Calculated properties

Formula  Symmetry  Case  Method  Remark  Result
TmOI (thulium oxyiodide)  P4/nmm  I vacancy, at the defect's most favorable μ limit  r2SCAN+rVV10 with HSE06 band edges  -  ΔHf (EF = E_VBM + Eg/2) -0.18 eV
Sr2UTiS6  C2/m  -  DFT-HSE06  -  theoretical lowest direct bandgap 1.17 eV
Cr4InAlC2  P-6m2  -  DFT-r2SCAN  -  reflectance at 450 nm 43 %; reflectance at 550 nm 51 %; reflectance at 633 nm 53 %; reflectance at 650 nm 52 %
CaAuBi2  I4/mmm  -  r2SCAN+rVV10  -  ħω_p (intraband, unscreened) 4.74 eV; smallest eigenvalue of the unscreened plasma frequency tensor 4.00 eV; lowest bulk plasmon energy 12.46 eV; quasi-static Q_LSPR (−ε1/ε2) at 633 nm 0.36; solar absorptivity of the opaque material 31 %; visible light transmittance of a 10 nm film 25 %
KInAl2Cl8  R-3  -  r2SCAN+rVV10  -  electric field gradient Vzz at K -1.41 ×10²¹ V/m²; asymmetry parameter of the electric field gradient at K 0.00; magnitude of e²qQ/h at the K site 2.06 MHz; highest-frequency K NQR line 1.03 MHz; electric field gradient Vzz at In 0.67 ×10²¹ V/m²; asymmetry parameter of the electric field gradient at In 0.00
Y4CPS2  P2/m  -  DFT-r2SCAN  -  bare plasma frequency ωpl 3.94 eV; r.m.s. Fermi speed 7.84 ×10⁵ m/s; ρλ 25.1 ×10⁻¹⁶ Ω m²; smallest principal plasma frequency 3.71 eV; ωp,max 4.09 eV; ρλ product along the best axis 24.0 ×10⁻¹⁶ Ω m²
K2Sr(SeO4)2  R-3m  -  DFT-HSE06  -  theoretical Eg 6.05 eV
CdAlSbTe  R3m  -  r2SCAN + spin-orbit coupling  -  Seebeck coefficient at zero doping and 900 K with 1/τ(E) ∝ DOS(E) -680 μV/K
Ti3VSb2(PO4)6  R3  -  r2SCAN+U  -  mean Bader effective charge QB of Ti 2.26 e; mean Bader effective charge QB of V 1.69 e; mean Bader effective charge QB of Sb 2.09 e; mean Bader effective charge QB of P 3.89 e; mean Bader effective charge QB of O -1.50 e
amorphous Ta70La30 oxide  -  -  r2SCAN+rVV10  a learned potential made the glass  Cahill-Watson-Pohl minimum thermal conductivity at T = 300 K 0.76 W/m-K; high-T Cahill-Watson-Pohl minimum thermal conductivity 0.81 W/m-K; longitudinal acoustic (LA) sound velocity vLA 4.16 km s⁻¹; shear wave velocity 2.18 km s⁻¹
Ta2NbV3Mn6  Cmmm  -  DFT-r2SCAN  -  average distance between Ta and its 14 nearest neighbours 2.756 Å
CdI2-type silicon disulfide  P-3m1  two-dimensional crystal, layer count 2  r2SCAN+rVV10  -  cleavage energy Ecl 0.30 J/m²
Sc2In2YN5  R3m  -  DFT-PBEsol  -  C13 98.93 GPa; C33 349.7 GPa; C44 87.51 GPa; polycrystalline Poisson's ratio ν (Hill average) 0.261; longitudinal wave speed cL in a polycrystal 7.172 km s⁻¹; polycrystalline shear wave velocity 4.076 km s⁻¹
CaC2O4 (calcium oxalate)  Pmna  substitutional N on the O site, Wyckoff 8i, at 0.18 0.05 0.39 in direct coordinates  r2SCAN with HSE06 band edges  -  ZPL (h⁺ capture at q = -1) 3.06 eV; reorganisation energy λ for hole capture by a centre of charge -1 1.02 eV; mean phonon energy Eph for capture of a hole by the -1 charge state 94 meV; lower limit of the Huang-Rhys parameter for hole capture at q = -1 10.9; classical energy barrier for hole capture by multiphonon emission at charge -1 1.01 eV; luminescence peak if a centre of charge -1 captures a hole radiatively 2.03 eV
PdSe2 (palladium diselenide)  P63/mmc  -  vdW-DF2  -  electronic DOS in a window of about ±0.2 eV centered on the Fermi energy 0.787 states/eV per atom; total energy relative to the octahedrally coordinated 1T polytype 239.5 meV per atom
La5InAl5  P-6m2  -  DFT-r2SCAN  -  SC gap 0.11 meV; London penetration length 110 nm; coherence length ξ 340 nm; phonon-enhanced Sommerfeld coefficient 23 mJ/(K² mol of formula units); D(EF) including both spins 0.60 per eV per atom; ħω_p 2.1 eV
Na2Ge(OH)6 (sodium hexahydroxogermanate)  P-3  -  DFT-r2SCAN  -  total (electronic + ionic) dielectric constant 5.8
Mo2NiRh  Pmm2  -  AM05  -  ΔHf -0.11 eV atom⁻¹
CaLa2HfO6  P-6m2  -  rSCAN  -  theoretical Eg 0.65 eV
Pd4AuCuSn2  Pmmm  (001) in-plane biaxial strain of -3%  DFT-PBEsol  without LO-TO splitting  maximum zone-center phonon frequency (no LO-TO splitting) 225 cm⁻¹
La2CdPtO6  P21/c  -  r2SCAN shifted to the HSE06 gap  -  threshold energy for direct absorption of 1 per micrometer 3.72 eV; theoretical offset of the absorption onset above the band gap 0.45 eV; threshold energy for direct absorption of 10 per micrometer 4.07 eV; absorption coefficient at 589 nm from direct transitions 0.00 per μm; ideal solar cell efficiency for a 0.5 μm thick absorber with direct absorption only 0.8 %
Be2GeSiAs4  I-4  -  r2SCAN + spin-orbit coupling  The undoped crystal's own electrons and holes change the coefficient by 10 μV/K or more up to 10¹⁸ per cm³ at 900 K, and the second set's often at heavier doping and lower temperature too. Those values hang on the gap, and on giving electrons and holes the same relaxation time. r2SCAN usually makes a gap too narrow. HSE06 gives these bands a gap of 1.15 eV  conductivity-to-relaxation-time ratio (undoped, a direction, 600 K) 0.0019 ×10¹⁸ per Ω m s; conductivity-to-relaxation-time ratio (undoped, a direction, 900 K) 0.045 ×10¹⁸ per Ω m s; c-axis electrical conductivity per relaxation time σ/τ of the undoped material at 600 K 0.0015 ×10¹⁸ per Ω m s; c-axis electrical conductivity per relaxation time σ/τ of the undoped material at 900 K 0.036 ×10¹⁸ per Ω m s
a-In40O60  -  substitutional C on the O site, site-averaged  DFT-HSE06  this method failed its lab check; a learned potential made the glass; often metastable  (-/2-) charge transition level above the VBM 2.53 eV; (-/2-) charge transition level below the CBM -0.46 eV
alphaII-vanadyl phosphate  -  substitutional W on the vanadium site  r2SCAN+rVV10 with HSE06 band edges  further charges may be stable  number of unpaired spins in charge state +1 0.00; number of unpaired spins in charge state 0 1
HfZr2Ni4Bi2Sb2  I-42m  -  DFT-r2SCAN  -  6s-projected electron count per Bi site in the occupied bands 1.6; centre of gravity of the occupied Bi 6s states with respect to the top of the valence band -11.39 eV; 6p-projected electron count per Bi site in the occupied bands 3.6; centre of gravity of the occupied Bi 6p states with respect to the top of the valence band -3.15 eV; 5s-projected electron count per Sb site in the occupied bands 1.6; centre of gravity of the occupied Sb 5s states with respect to the top of the valence band -9.66 eV
BaMn2F6 (11-20)  P-31m  2 F termination above F, from the bulk band edges  DFT-HSE06  -  conduction band minimum below the vacuum level 1.74 eV
LuTa4Re3Os2  R-3m  -  DFT-r2SCAN  -  ΔHf -0.45 eV atom⁻¹
Mg5RhIr2  Pbam  -  DFT-r2SCAN  -  orbital-resolved DOS at EF for Rh 4d (eV⁻¹ per Rh atom) 0.21; orbital-resolved DOS at EF for Ir 5d (eV⁻¹ per Ir atom) 0.34
Rb2LaYTe4  P2/m  -  DFT-PBEsol  -  cell volume per atom 37.8 A^3/atom
NbGaSi  Fdd2  -  r2SCAN+D4  -  calculated density 6.86 g/cm3; ΔE vs. competing phases 98 meV per atom; density of states at the Fermi energy 0.30 per eV per atom
ZrGaAl2  I4/mmm  under an applied pressure of 20 GPa  DFT-PBEsol  without LO-TO splitting  maximum zone-center phonon frequency (no LO-TO splitting) 378 cm⁻¹
Ba3CrN3  P63/m  -  DFT-r2SCAN  may be too low, without LO-TO splitting  highest phonon frequency ω_max 851 cm⁻¹